HSE run on SmMgIn (P-62m), mobile holes (h⁺) finished: Seebeck coefficient at 600 K (doping 1e+18 per cm³) = -18 μV/K, Seebeck coefficient at 600 K (doping 1e+19 per cm³) = -18 μV/K, Seebeck coefficient at 600 K (doping 1e+20 per cm³) = -17 μV/K, Seebeck coefficient at 600 K (doping 1e+21 per cm³) = 34 μV/K
HSE06+SOC run on YSiTe3 (P-31m), electrons finished: Seebeck coefficient at 600 K (doping 1e+18 per cm³) = -591 μV/K, Seebeck coefficient at 600 K (doping 1e+19 per cm³) = -394 μV/K, Seebeck coefficient at 600 K (doping 1e+20 per cm³) = -207 μV/K, Seebeck coefficient at 600 K (doping 1e+21 per cm³) = -60 μV/K
r²SCAN+SOC run on Li2B2Se5 (C2/c), holes finished: Seebeck coefficient at 600 K (doping 1e+18 per cm³) = 660 μV/K, Seebeck coefficient at 600 K (doping 1e+19 per cm³) = 464 μV/K, Seebeck coefficient at 600 K (doping 1e+20 per cm³) = 278 μV/K, Seebeck coefficient at 600 K (doping 1e+21 per cm³) = 132 μV/K
r²SCAN+SOC run on ScSiTe3 (P-31m), conduction electrons (remark: The undoped crystal's own electrons and holes change the coefficient by 10 μV/K or more up to 10¹⁸ per cm³ at 600 K and up to 10¹⁹ at 900 K, and the second set's often at heavier doping and lower temperature too. Those values, of which some even have their sign reversed, hang on the gap, and on giving electrons and holes the same relaxation time. r2SCAN usually makes a gap too narrow. HSE06 gives these bands a gap of 0.97 eV) finished: Seebeck coefficient at 600 K (doping 1e+18 per cm³) = -514 μV/K, Seebeck coefficient at 600 K (doping 1e+19 per cm³) = -448 μV/K, Seebeck coefficient at 600 K (doping 1e+20 per cm³) = -257 μV/K, Seebeck coefficient at 600 K (doping 1e+21 per cm³) = -89 μV/K
HSE06+SOC run on CaNb2O6 (Pbam), electrons finished: Seebeck coefficient at 600 K (doping 1e+18 per cm³) = -588 μV/K, Seebeck coefficient at 600 K (doping 1e+19 per cm³) = -390 μV/K, Seebeck coefficient at 600 K (doping 1e+20 per cm³) = -202 μV/K, Seebeck coefficient at 600 K (doping 1e+21 per cm³) = -68 μV/K
HSE06+SOC run on Cu2CdGeTe2Se2 (C2), holes finished: Seebeck coefficient at 600 K (doping 1e+18 per cm³) = 537 μV/K, Seebeck coefficient at 600 K (doping 1e+19 per cm³) = 344 μV/K, Seebeck coefficient at 600 K (doping 1e+20 per cm³) = 177 μV/K, Seebeck coefficient at 600 K (doping 1e+21 per cm³) = 77 μV/K
r²SCAN+SOC run on W2MoSe4S2 (P3m1), holes (remark: The undoped crystal's own electrons and holes change the coefficient by 10 μV/K or more up to 10¹⁸ per cm³ at 600 K and up to 10¹⁹ at 900 K, and the second set's often at heavier doping and lower temperature too. Those values, of which some even have their sign reversed, hang on the gap, and on giving electrons and holes the same relaxation time. r2SCAN usually makes a gap too narrow. HSE06 gives these bands a gap of 0.84 eV) finished: Seebeck coefficient at 600 K (doping 1e+18 per cm³) = 502 μV/K, Seebeck coefficient at 600 K (doping 1e+19 per cm³) = 347 μV/K, Seebeck coefficient at 600 K (doping 1e+20 per cm³) = 169 μV/K, Seebeck coefficient at 600 K (doping 1e+21 per cm³) = 68 μV/K
HSE06+SOC run on BaGa2Te4 (Cccm), holes finished: Seebeck coefficient at 600 K (doping 1e+18 per cm³) = 594 μV/K, Seebeck coefficient at 600 K (doping 1e+19 per cm³) = 398 μV/K, Seebeck coefficient at 600 K (doping 1e+20 per cm³) = 216 μV/K, Seebeck coefficient at 600 K (doping 1e+21 per cm³) = 77 μV/K
HSE06+SOC run on MgZnSn2As4 (I-4), conduction electrons finished: Seebeck coefficient at 600 K (doping 1e+18 per cm³) = -257 μV/K, Seebeck coefficient at 600 K (doping 1e+19 per cm³) = -109 μV/K, Seebeck coefficient at 600 K (doping 1e+20 per cm³) = -89 μV/K
r²SCAN+SOC run on Ag2BeSiSe4 (I-4), holes finished: Seebeck coefficient at 600 K (doping 1e+18 per cm³) = 752 μV/K, Seebeck coefficient at 600 K (doping 1e+19 per cm³) = 554 μV/K, Seebeck coefficient at 600 K (doping 1e+20 per cm³) = 358 μV/K, Seebeck coefficient at 600 K (doping 1e+21 per cm³) = 171 μV/K
HSE06+SOC run on CaWO4 (I41/a), holes finished: Seebeck coefficient at 600 K (doping 1e+18 per cm³) = 808 μV/K, Seebeck coefficient at 600 K (doping 1e+19 per cm³) = 610 μV/K, Seebeck coefficient at 600 K (doping 1e+20 per cm³) = 413 μV/K, Seebeck coefficient at 600 K (doping 1e+21 per cm³) = 222 μV/K
r²SCAN+SOC run on RhNb3(PO4)6 (R3), mobile holes (h⁺) (remark: The undoped crystal's own electrons and holes change the coefficient by 10 μV/K or more up to 10¹⁸ per cm³ at 900 K, and the second set's often at heavier doping and lower temperature too. Those values hang on the gap, and on giving electrons and holes the same relaxation time. r2SCAN usually makes a gap too narrow. HSE06 gives these bands a gap of 3.23 eV; The holes are so heavy that they may hop rather than move in bands, which the calculation assumes) finished: Seebeck coefficient at 600 K (doping 1e+18 per cm³) = 753 μV/K, Seebeck coefficient at 600 K (doping 1e+19 per cm³) = 554 μV/K, Seebeck coefficient at 600 K (doping 1e+20 per cm³) = 355 μV/K
r²SCAN+SOC run on Bi4SnTe7 (P-3m1), holes (remark: The undoped crystal's own electrons and holes change the coefficient by 10 μV/K or more up to 10¹⁹ per cm³ at 300 K, up to 10²⁰ at 600 K and up to 10²⁰ at 900 K, and the second set's often at heavier doping and lower temperature too. Those values, of which some even have their sign reversed, hang on the gap, and on giving electrons and holes the same relaxation time. r2SCAN usually makes a gap too narrow. HSE06 gives these bands a gap of 0.06 eV) finished: Seebeck coefficient at 600 K (doping 1e+20 per cm³) = 119 μV/K, Seebeck coefficient at 600 K (doping 1e+21 per cm³) = 37 μV/K
r²SCAN+SOC run on ZnP2 (Pna2_1), mobile holes (h⁺) finished: Seebeck coefficient at 600 K (doping 1e+18 per cm³) = 698 μV/K, Seebeck coefficient at 600 K (doping 1e+19 per cm³) = 501 μV/K, Seebeck coefficient at 600 K (doping 1e+20 per cm³) = 310 μV/K, Seebeck coefficient at 600 K (doping 1e+21 per cm³) = 153 μV/K
HSE06+SOC run on Rb3Sc(OH)6 (R-3c), conduction electrons finished: Seebeck coefficient at 600 K (doping 1e+18 per cm³) = -497 μV/K, Seebeck coefficient at 600 K (doping 1e+19 per cm³) = -302 μV/K, Seebeck coefficient at 600 K (doping 1e+20 per cm³) = -127 μV/K
HSE06+SOC run on Se2S (P2_1), conduction electrons finished: Seebeck coefficient at 600 K (doping 1e+18 per cm³) = -691 μV/K, Seebeck coefficient at 600 K (doping 1e+19 per cm³) = -494 μV/K, Seebeck coefficient at 600 K (doping 1e+20 per cm³) = -304 μV/K, Seebeck coefficient at 600 K (doping 1e+21 per cm³) = -137 μV/K
r²SCAN+SOC run on CdGeAsP (I2_12_12_1), conduction electrons (remark: The undoped crystal's own electrons and holes change the coefficient by 10 μV/K or more up to 10¹⁸ per cm³ at 900 K, and the second set's often at heavier doping and lower temperature too. Those values hang on the gap, and on giving electrons and holes the same relaxation time. r2SCAN usually makes a gap too narrow. HSE06 gives these bands a gap of 1.07 eV) finished: Seebeck coefficient at 600 K (doping 1e+18 per cm³) = -241 μV/K, Seebeck coefficient at 600 K (doping 1e+19 per cm³) = -98 μV/K, Seebeck coefficient at 600 K (doping 1e+20 per cm³) = -103 μV/K
r²SCAN+SOC run on Y3AuO6 (P-1), holes finished: Seebeck coefficient at 600 K (doping 1e+18 per cm³) = 744 μV/K, Seebeck coefficient at 600 K (doping 1e+19 per cm³) = 545 μV/K, Seebeck coefficient at 600 K (doping 1e+20 per cm³) = 349 μV/K, Seebeck coefficient at 600 K (doping 1e+21 per cm³) = 164 μV/K
HSE run on PrAuSn (P6_3mc), mobile holes (h⁺) finished: Seebeck coefficient at 600 K (doping 1e+18 per cm³) = -20 μV/K, Seebeck coefficient at 600 K (doping 1e+19 per cm³) = -19 μV/K, Seebeck coefficient at 600 K (doping 1e+20 per cm³) = -7 μV/K
r²SCAN+SOC run on monoclinic As2Se3 (P21/c), holes finished: Seebeck coefficient at 600 K (doping 1e+18 per cm³) = 644 μV/K, Seebeck coefficient at 600 K (doping 1e+19 per cm³) = 446 μV/K, Seebeck coefficient at 600 K (doping 1e+20 per cm³) = 251 μV/K, Seebeck coefficient at 600 K (doping 1e+21 per cm³) = 85 μV/K
r²SCAN+SOC run on CaTi4O9 (P4/n), mobile holes (h⁺) finished: Seebeck coefficient at 600 K (doping 1e+18 per cm³) = 820 μV/K, Seebeck coefficient at 600 K (doping 1e+19 per cm³) = 622 μV/K, Seebeck coefficient at 600 K (doping 1e+20 per cm³) = 423 μV/K, Seebeck coefficient at 600 K (doping 1e+21 per cm³) = 224 μV/K
HSE06+SOC run on Ba(BrO3)2 (C2/c), holes finished: Seebeck coefficient at 600 K (doping 1e+18 per cm³) = 804 μV/K, Seebeck coefficient at 600 K (doping 1e+19 per cm³) = 606 μV/K, Seebeck coefficient at 600 K (doping 1e+20 per cm³) = 407 μV/K, Seebeck coefficient at 600 K (doping 1e+21 per cm³) = 209 μV/K
r²SCAN+SOC run on NdBi2O4I (P4/mmm), conduction electrons finished: Seebeck coefficient at 600 K (doping 1e+18 per cm³) = -426 μV/K, Seebeck coefficient at 600 K (doping 1e+19 per cm³) = -234 μV/K, Seebeck coefficient at 600 K (doping 1e+20 per cm³) = -83 μV/K
r²SCAN+SOC run on Ba2VN3 (Cmce), electrons finished: Seebeck coefficient at 600 K (doping 1e+18 per cm³) = -609 μV/K, Seebeck coefficient at 600 K (doping 1e+19 per cm³) = -411 μV/K, Seebeck coefficient at 600 K (doping 1e+20 per cm³) = -224 μV/K, Seebeck coefficient at 600 K (doping 1e+21 per cm³) = -85 μV/K